Simulation summary

When FeIr5 in Cm is calculated with DFT-r2SCAN, the formation energy relative to the convex hull is 54 meV per atom, the cohesive energy (E_coh) is 6.75 eV per atom, the N(EF) is 0.91 per eV per atom, the Sommerfeld parameter γ from the bare DOS at EF is 12.90 mJ/(mol K²), the density is 20.15 g/cm^3 and the SOC-corrected formation energy is -0.034 eV per atom. We ran DFT-r2SCAN on Au8Al2Sn in C2/m and found that its formation energy relative to the convex hull is 44 meV per atom, its cohesive energy (E_coh) is 3.61 eV per atom, its N(EF) is 0.25 per eV per atom, its Sommerfeld parameter γ from the bare DOS at EF is 6.5 mJ/(mol K²), its density is 14.67 g/cm^3 and its SOC-corrected formation energy is -0.174 eV per atom. When FeNiPt4Ga2 in P4/mmm is calculated with DFT-r2SCAN, the formation energy relative to the convex hull is 66 meV per atom, the cohesive energy (E_coh) is 5.16 eV per atom, the N(EF) is 0.67 per eV per atom, the Sommerfeld parameter γ from the bare DOS at EF is 12.56 mJ/(mol K²), the density is 15.2 g/cm^3 and the SOC-corrected formation energy is -0.415 eV per atom. We ran r2SCAN+rVV10 on AuBi2Se in R-3m and found that its formation energy relative to the convex hull is 80 meV per atom, its cohesive energy (E_coh) is 3.01 eV per atom, its N(EF) is 0.46 per eV per atom, its Sommerfeld parameter γ from the bare DOS at EF is 4.36 mJ/(mol K²), its density is 11.04 g/cm^3 and its SOC-corrected formation energy is -0.059 eV per atom.